Computed values

At the r²SCAN+U level, CaCo2O2(PO4)2 (Fddd) shows a d ln M/d ln V of 0.83 and a B of 115 GPa. At the r²SCAN+U level, CoFeF4 (P2_1/c) shows a modulus of rigidity of 34.3 GPa, a tensile modulus of 93.6 GPa, a Poisson ratio of 0.36, a mass density of 4.42 g/cm^3, a B of 112 GPa and a universal anisotropic index of 3.0. According to hybrid DFT (HSE06), Ca2Cu2BiSb (P-4m2) (remark: doubtful) has a calculated electronic band gap of 0.23 eV. According to DFT-PBEsol, BaLa3 (P4/mmm) has a min. optical phonon freq. at Γ (imag. as negative) of 41.60 cm^-1, a phonon resistivity ρph perpendicular to c at T = 300 K of 72.94 μΩ-cm, a phonon-limited electrical resistivity ρc at 300 K of 90.66 μΩ-cm, an electron-phonon interaction constant lambda of 1.105 and an electron mean free path at 300 K of 1.831 nm. At the DFT (r2SCAN) level, CaAuZn3 (Cmcm) shows a plasma frequency of 5.94 eV, a r.m.s. Fermi speed of 7.73 ×10⁵ m/s, a ρ·λ of 11.4 ×10⁻¹⁶ Ω m², a lowest plasma frequency ωp of 5.56 eV, a maximum plasma frequency of 6.16 eV and a resistivity–mean free path product along the best axis of 10.6 ×10⁻¹⁶ Ω m². At the r²SCAN+rVV10 level, CaNd2Te4 (I-42d) shows a modulus of rigidity of 27 GPa and a tensile modulus of 70 GPa. According to DFT (r2SCAN), MnPd7Ge2 (I4/mmm) has a plasma frequency of 3.84 eV, a r.m.s. Fermi speed of 5.54 ×10⁵ m/s, a ρ·λ of 20.7 ×10⁻¹⁶ Ω m², a lowest plasma frequency ωp of 3.01 eV, a maximum plasma frequency of 4.19 eV and a resistivity–mean free path product along the best axis of 18.0 ×10⁻¹⁶ Ω m². According to r²SCAN with spin–orbit coupling, hole transport in ZrTi2Ni4As4 (Pm) (remark: The undoped crystal's own electrons and holes change the coefficient by 10 μV/K or more up to 10²¹ per cm³ at 300 K, up to 10²¹ at 600 K and up to 10²¹ at 900 K, and the second set's often at heavier doping and lower temperature too. Those values, of which some even have their sign reversed, hang on the overlap, and on giving electrons and holes the same relaxation time. r2SCAN can close a real gap. HSE06 gives these bands no gap) has a Seebeck coefficient α for a doping density of 1e+18/cm³ at 600 K of -2 μV/K, a Seebeck coefficient α for a doping density of 1e+19/cm³ at 600 K of -2 μV/K, a Seebeck coefficient α for a doping density of 1e+20/cm³ at 600 K of 2 μV/K and a Seebeck coefficient α for a doping density of 1e+21/cm³ at 600 K of 24 μV/K. According to DFT-PBEsol, BaZnIn3 (I-4m2) has a min. optical phonon freq. at Γ (imag. as negative) of 24.02 cm^-1. According to hybrid DFT (HSE06), Hf 4f7/2 core electrons in 1T-hafnium diselenide (P-3m1) has a BE relative to the VBM of 15.57 eV. According to r²SCAN+rVV10, SrC18 (P-62m) has a CIELAB lightness L* of 52, an a* coordinate in CIELAB color space of 12, a CIELAB b* (+ yellow, − blue) of 11 and a C* (CIELAB color) of 16. According to HSE06+D3, Mo2SSe2Te (Pm) ((001) in-plane biaxial strain of -2%) has a unit-cell edge length a of 5.561 Å, a lattice parameter b of 3.219 Å, a lattice parameter c of 6.950 Å, a mass density of 7.009 g/cm^3, an average nearest-neighbor distance of 2.465 Å and a shortest bond length from Se to its first coordination sphere of 2.494 Å.